La2WO5(O2) in #19 | r2SCAN+rVV10 | unit cell volume (40 atoms) 514.4 Å³
TaNbC2 in #164 | PBE | unit cell volume 47.29 Å³ | number of formula units Z 1
Al5P2As3 in #160 | PBEsol | unit cell volume (hexagonal axes) 657.2 Å³ | number of formula units Z 3
Y8Al3Ge9 in C2/m | r2SCAN | unit cell volume (Z = 2) 857.6 Å³
Mg5ZnO6 in #157 | rigid-ion Morse (force field) | unit cell volume 143.9 Å³ | number of atoms in the cell 12
Mo3Ge2Si4 in #21 | HSE06 | unit cell volume 247.0 Å³ | number of atoms in the cell 18 | volume per atom 13.72 Å³
HfZrTi8Mn2 in P-1 | PBEsol | unit cell volume 194.2 Å³ | number of formula units Z 1
FeSe in #129 | LDA (remark: doubtful) | unit cell volume 68.53 Å³ | number of formula units Z 2